DFT results

Pr12Re5C15 (space group P-62m) by DFT (r2SCAN) → second-order elastic constant C$_{11}$ 231 GPa, second-order elastic constant C$_{12}$ 80.1 GPa, second-order elastic constant C$_{13}$ 49.9 GPa, second-order elastic constant C$_{33}$ 234 GPa, second-order elastic constant C$_{44}$ 41.0 GPa
Bi$_3$Se$_4$ (space group Cmmm) by r²SCAN+rVV10 → second-order elastic constant C$_{44}$ 12.3 GPa, second-order elastic constant C$_{55}$ 29.2 GPa, second-order elastic constant C$_{66}$ 12.5 GPa
CaPt$_2$ZnAl (space group I$\bar{4}$m2) by DFT (r2SCAN) → second-order elastic constant C$_{11}$ 127 GPa, second-order elastic constant C$_{12}$ 80.5 GPa, second-order elastic constant C$_{13}$ 105 GPa, second-order elastic constant C$_{33}$ 182 GPa, second-order elastic constant C$_{44}$ 30.5 GPa, second-order elastic constant C$_{66}$ 32.0 GPa
AgAlSiSe$_4$ (space group I$\bar{4}$) by r²SCAN+rVV10 → second-order elastic constant C$_{16}$ 0.5 GPa
PdCr(NH$_3$)$_4$O$_4$ (space group I4$_1$/amd) by r²SCAN+rVV10 → second-order elastic constant C$_{11}$ 75.1 GPa, second-order elastic constant C$_{12}$ 37.1 GPa, second-order elastic constant C$_{13}$ 15.3 GPa, second-order elastic constant C$_{33}$ 47.4 GPa, second-order elastic constant C$_{44}$ 2.0 GPa, second-order elastic constant C$_{66}$ 23.7 GPa
LuCuW$_2$O$_8$ (space group P2/c) by DFT (r2SCAN) → second-order elastic constant C$_{44}$ 35.0 GPa, second-order elastic constant C$_{55}$ 48.7 GPa, second-order elastic constant C$_{66}$ 58.6 GPa, second-order elastic constant C$_{15}$ -12.0 GPa, second-order elastic constant C$_{25}$ 21.5 GPa, second-order elastic constant C$_{35}$ -7.0 GPa
Sc6Ru5Au (space group Immm) by DFT (r2SCAN) → second-order elastic constant C$_{11}$ 226 GPa, second-order elastic constant C$_{12}$ 96.3 GPa, second-order elastic constant C$_{13}$ 118 GPa, second-order elastic constant C$_{22}$ 241 GPa, second-order elastic constant C$_{23}$ 98.4 GPa, second-order elastic constant C$_{33}$ 229 GPa
CrPdPt$_2$ (space group P4/mmm) by DFT (r2SCAN) → second-order elastic constant C$_{11}$ 287 GPa, second-order elastic constant C$_{12}$ 180 GPa, second-order elastic constant C$_{13}$ 166 GPa, second-order elastic constant C$_{33}$ 282 GPa, second-order elastic constant C$_{44}$ 95.1 GPa, second-order elastic constant C$_{66}$ 106 GPa
Nb$_5$Au$_4$Si$_4$ (space group I4/m) by DFT (r2SCAN) → second-order elastic constant C$_{16}$ 9.8 GPa
InSnTe$_3$ (space group C2/m) by r²SCAN+rVV10 → second-order elastic constant C$_{11}$ 35.9 GPa, second-order elastic constant C$_{12}$ 26.5 GPa, second-order elastic constant C$_{13}$ -4.9 GPa, second-order elastic constant C$_{22}$ 93.2 GPa, second-order elastic constant C$_{23}$ 22.5 GPa, second-order elastic constant C$_{33}$ 20.3 GPa
NbPd$_2$Te$_3$ (space group P2$_1$/m) by r²SCAN+rVV10 → second-order elastic constant C$_{44}$ 37.8 GPa, second-order elastic constant C$_{55}$ 20.8 GPa, second-order elastic constant C$_{66}$ 19.9 GPa, second-order elastic constant C$_{15}$ 5.7 GPa, second-order elastic constant C$_{25}$ 9.4 GPa, second-order elastic constant C$_{35}$ 24.1 GPa
HgSnS (space group P2$_1$/m) by r²SCAN+rVV10 → second-order elastic constant C$_{11}$ 34.1 GPa, second-order elastic constant C$_{12}$ 17.9 GPa, second-order elastic constant C$_{13}$ 14.3 GPa, second-order elastic constant C$_{22}$ 41.8 GPa, second-order elastic constant C$_{23}$ 21.5 GPa, second-order elastic constant C$_{33}$ 22.7 GPa
La4SiO2 (space group Cmcm) by DFT (r2SCAN) → second-order elastic constant C$_{11}$ 130 GPa, second-order elastic constant C$_{12}$ 52.4 GPa, second-order elastic constant C$_{13}$ 55.4 GPa, second-order elastic constant C$_{22}$ 124 GPa, second-order elastic constant C$_{23}$ 61.8 GPa, second-order elastic constant C$_{33}$ 134 GPa
Hg$_3$BeTe$_4$ (space group P$\bar{4}$3m) by r²SCAN+rVV10 → second-order elastic constant C$_{11}$ 61.2 GPa, second-order elastic constant C$_{12}$ 40.1 GPa, second-order elastic constant C$_{44}$ 23.9 GPa
C$_{15}$H$_{23}$NO$_5$ (space group P1) by r²SCAN+rVV10 → second-order elastic constant C$_{44}$ 9.5 GPa, second-order elastic constant C$_{55}$ 10.5 GPa, second-order elastic constant C$_{66}$ 6.6 GPa, second-order elastic constant C$_{14}$ 2.7 GPa, second-order elastic constant C$_{15}$ -6.0 GPa, second-order elastic constant C$_{16}$ 1.7 GPa
C$_7$H$_6$N$_2$O$_8$ (space group C2) by r²SCAN+rVV10 → second-order elastic constant C$_{46}$ 0.9 GPa